Computed values

1. La3SbP [Pnma]: r²SCAN+rVV10 spontaneous magnetization 0.070 T, spin polarisation P(E_F) -7 %
2. hydrophilite (CaCl2): BLYP theoretical minimum direct band gap 5.24 eV; vs observed: band gap = 10.5 eV (single crystal, XPS and quantum yield)
3. Zr5MgBa24O36 [P-1]: r²SCAN0 (remark: the magnetic order is undecided) magnetic moment 0.03 Bohr magnetons per atom
4. Al2Ag2Te3Se [C2]: r²SCAN+rVV10 hole mass 28° off the ab-plane normal 0.29 mₑ, hole effective mass along b 0.73 mₑ, valence-band hole effective mass at an angle of 28° to a 1.5 mₑ
5. Au2Cu3Mn [Fddd]: r²SCAN electronic density of states at the Fermi level N(E_F) 0.31 per eV per atom
6. AlInHgTe4 [I-4]: r²SCAN + spin-orbit coupling r2SCAN-calculated gap including spin-orbit effects 1.19 eV
7. Cu3BiS4 [Pmn2_1]: r²SCAN G-modulus 16.3 GPa, E 45.7 GPa, Poisson's ratio σ 0.40, volumetric mass density 5.44 g/cm3, hydrostatic bulk modulus 74.2 GPa, A_U 0.36
8. HfAgGeO5 [C2/c]: r²SCAN energy above the convex hull 91 meV per atom, cohesive energy 5.48 eV atom⁻¹, volumetric mass density 6.99 g/cm3, heat of formation with spin-orbit effects included -2.068 eV atom⁻¹
9. non-crystalline Nb0.58Zr0.18Te0.24O2.29: r²SCAN+rVV10 (remark: a learned potential made the glass; this method failed its lab check; its conductivities tend to be low) Allen–Feldman thermal conductivity κ_AF at 300 K 0.736 W/(m·K), α(300 K) 0.337 mm²/s
10. Ni8YCaC2 [P6/mmm]: r²SCAN theoretical bandgap energy 0.00 eV
11. sulvanite-type VCu3Te4 [P-43m]: r²SCAN+rVV10 and r²SCAN k²_max (thickness-shear mode) 0.8 %, maximum effective transverse piezoelectric coefficient e_31,f 0.14 C/m2, maximum energy harvesting figure of merit 0.2 GPa
12. CrPd2O6 [P-1], at 600 K: r²SCAN+rVV10 lattice thermal conductivity κ_L 9.6 W/(m·K), κ_L (isotopically pure) 9.7 W/(m·K), lattice thermal conductivity κ_L for 100 nm grains 7.3 W/(m·K), thermal diffusivity α (lattice only) 2.8 mm²/s, C_V 3.40 MJ/(m³ K), anharmonic linewidth/frequency (heat-capacity-weighted, %) 3.1
13. SnKSb [P6_3mc]: HSE ε_inf 9.75, real part of the refractive index 3.12, optical birefringence 0.815, R (below E_g) 0.265, electronic polarizability volume 19.2 Å³ per formula unit
14. Os2Na3Sb5 [P2_1/c]: r²SCAN atomic volume 26.1 A^3/atom
15. Sn4Ca3SrO12 [Pm]: r²SCAN Fröhlich coupling constant α for electrons 1.83, electron polaron binding energy E_p 118 meV, polaron-renormalized electron effective mass 0.57 mₑ, Fröhlich electron-phonon coupling parameter for holes 5.32, hole-polaron binding energy E_b 361 meV, mean energy of the longitudinal polar phonons 63 meV
16. Sr2SiSe2S2 [P2_1/m]: r²SCAN and r²SCAN+rVV10 static dielectric constant κ 15.6